Calculated properties

crystal; space group; case; method; remark; result
Li3Sc3TiSe8; No. 166; -; r²SCAN; -; "E_hull 15 meV per atom; cohesive energy Ec 4.49 eV/atom; density 4.30 g/cm³"
TaW5Mo3; P-1; -; r²SCAN; -; "shortest W–Mo bond length 2.71 Å; shortest W–W bond length 2.71 Å; shortest Mo–Mo bond length 2.74 Å; shortest Ta–Mo bond length 2.75 Å"
K2Ca6Si4O15; P2/c; O vacancy, site 4g at 0.29 0.49 0.99; DD-RSH-CAM; further charges may be stable; "trap level Et − Ev (2+/0) 5.49 eV; trap depth Ec − Et (2+/0) 3.27 eV"
Sr2AgSi; No. 160; -; r2SCAN+rVV10; -; "zz component of the Ag electric-field-gradient tensor in its principal axis system 20.3 ×10²¹ V/m²; Ag-site field-gradient asymmetry parameter 0.00; zz component of the Si electric-field-gradient tensor in its principal axis system 0.22 ×10²¹ V/m²; Si-site field-gradient asymmetry parameter 0.00"
a-Si30B42C21H7 (at.%, 2.500 g/cm3); -; -; r2SCAN+rVV10; a learned potential made the glass; "harmonic lattice specific heat CV at 100 K 0.211 J/g·K; harmonic lattice specific heat CV at 150 K 0.410 J/g·K; harmonic lattice specific heat CV at 200 K 0.600 J/g·K; harmonic lattice specific heat CV at 250 K 0.766 J/g·K; harmonic lattice specific heat CV at 300 K 0.904 J/g·K; harmonic lattice specific heat CV at 400 K 1.11 J/g·K"
KLiCu2Br4 (001) surface; No. 23; 12.5 Å film; PBEsol+D3(BJ); -; surface electron affinity 3.21 eV
Y2RhPd; No. 123; -; r²SCAN; -; "zz component of the Y electric-field-gradient tensor in its principal axis system -0.64 ×10²¹ V/m²; Y-site field-gradient asymmetry parameter 0.00; zz component of the Rh electric-field-gradient tensor in its principal axis system 1.13 ×10²¹ V/m²; Rh-site field-gradient asymmetry parameter 0.00; zz component of the Pd electric-field-gradient tensor in its principal axis system -0.74 ×10²¹ V/m²; Pd-site field-gradient asymmetry parameter 0.00"
BaGa2O4; No. 173; -; r²SCAN; -; "thermal-conductivity-weighted median phonon mean free path at 300 K from r2SCAN BTE calculations 19.5 nm; four-phonon (4ph) share of scattering among the phonons responsible for heat transport at 300 K from the Peierls–Boltzmann equation in r2SCAN 17.9 %"
CuInO2; No. 166; on the lattice of CuTlO2; BEEF-vdW; -; lowest optical-branch frequency at the BZ center (negative for an imaginary mode) 110.0 1/cm
Sr3Mg4Sn4; No. 71; -; r²SCAN; -; "C11 82.2 GPa; C12 32.3 GPa; C13 13.5 GPa; C22 69.5 GPa; C23 16.5 GPa; C33 100 GPa"
Ti2V4MoWC4; No. 8; -; r²SCAN; -; "density 7.421 g/cm³; average nearest-neighbour interatomic distance 2.044 Å; a 9.319 Å; b-axis length 5.922 Å; unit-cell edge length c 6.891 Å; conventional unit cell angle β 132.4 degrees"
MgMoTeO6; No. 18; aluminum substituting for magnesium; r2SCAN+rVV10 with HSE06 band edges; further charges may be stable; "zero-phonon line energy E_ZPL for capture of a hole by the defect with charge 0 3.18 eV; E_rel (h⁺ capture at q = 0) 1.02 eV; ⟨ħω⟩ (h⁺ capture, initial q = 0) 69 meV; lower bound on the HR factor for hole capture at charge 0 14.7; classical hole capture barrier (q = 0) 1.14 eV; free-to-bound emission peak (radiative hole capture, initial q = 0) 2.15 eV"
Tl2CuSbS4; No. 82; -; r2SCAN+rVV10; -; volume per atom 25.4 A^3/atom
SrAl2TeO6; No. 15; -; r²SCAN; -; "C11 126 GPa; C12 54.6 GPa; C13 53.1 GPa; C22 90.4 GPa; C23 39.1 GPa; C33 218 GPa"
RbScS2; R-3m; -; r²SCAN; -; "number of electrons in occupied 4p states per Rb atom 6.0; centre of gravity of the occupied Rb 4p states with respect to the top of the valence band -10.69 eV; number of electrons in occupied 3d states per Sc atom 1.6; number of electrons in occupied 3p states per S atom 5.0; centre of gravity of the occupied S 3p states with respect to the top of the valence band -1.78 eV"
Mg2HgTe3; No. 169; -; r²SCAN; -; total magnetic moment per atom 0.00 μB/atom